NbBr4 [C2/m] by r²SCAN+rVV10 → average on-site harmonic force constant for niobium 236 N/m, average on-site harmonic force constant for bromine 91 N/m
LiPbP3O9 [P-1] by r2SCAN → average on-site harmonic force constant for lithium 49 N/m, average on-site harmonic force constant for lead 89 N/m, average on-site harmonic force constant for phosphorus 1015 N/m, average on-site harmonic force constant for oxygen 376 N/m
Co2MnSe4 [C2/m] by r2SCAN → average on-site harmonic force constant for cobalt 172 N/m, average on-site harmonic force constant for manganese 76 N/m, average on-site harmonic force constant for selenium 126 N/m
BaCaMgAs2 [Cmc21] by r²SCAN+rVV10 → average on-site harmonic force constant for barium 60 N/m, average on-site harmonic force constant for calcium 79 N/m, average on-site harmonic force constant for magnesium 88 N/m, average on-site harmonic force constant for arsenic 90 N/m
La3Pt3Bi4 [I-43d] by r²SCAN+rVV10 → average on-site harmonic force constant for lanthanum 80 N/m, average on-site harmonic force constant for platinum 72 N/m, average on-site harmonic force constant for bismuth 93 N/m
Ni2FePdO6 [R3] by r²SCAN+U → average on-site harmonic force constant for nickel 240 N/m, average on-site harmonic force constant for iron 204 N/m, average on-site harmonic force constant for palladium 523 N/m, average on-site harmonic force constant for oxygen 196 N/m
C8H10O8P2U [P21/c] by r²SCAN+rVV10 → average on-site harmonic force constant for uranium 774 N/m, average on-site harmonic force constant for hydrogen 224 N/m, average on-site harmonic force constant for carbon 771 N/m, average on-site harmonic force constant for phosphorus 932 N/m, average on-site harmonic force constant for oxygen 342 N/m
AgRhTeO6 [P-31c] by r2SCAN → average on-site harmonic force constant for silver 100 N/m, average on-site harmonic force constant for rhodium 530 N/m, average on-site harmonic force constant for tellurium 520 N/m, average on-site harmonic force constant for oxygen 203 N/m